Simulation summary

## monoclinic CCoNa2O7S in P21, #4
r2SCAN+U results
main component V_zz of the EFG tensor at Co: 9.54 ×10²¹ V/m²
asymmetry parameter η of the Co EFG tensor: 0.46
magnitude of e²qQ/h at the Co site: 96.9 MHz
highest nuclear quadrupole resonance frequency of cobalt: 20.3 MHz
main component V_zz of the EFG tensor at C: 3.04 ×10²¹ V/m²
asymmetry parameter η of the C EFG tensor: 0.30

## orthorhombic GaS3Sc in Pnma, #62
r2SCAN with spin–orbit coupling results
SOC-induced valence-band spin splitting: 0.00 meV
linear-in-k valence-band spin-splitting parameter: 0.00 eV Å
conduction-electron spin splitting: 0.00 meV
CB spin-splitting coefficient α: 0.00 eV Å

## cubic Ag4F12Sr in Im-3m, #229
r2SCAN meta-GGA results
d_NN(Ag–F): 2.10 Å
d_NN(Sr–F): 2.72 Å

## tetragonal Mo3N4Ta3 in P4mm, #99
r2SCAN, intrinsic part, bands filled at 300 K results
spin Hall conductivity (r2SCAN): 47 ħ/e S/cm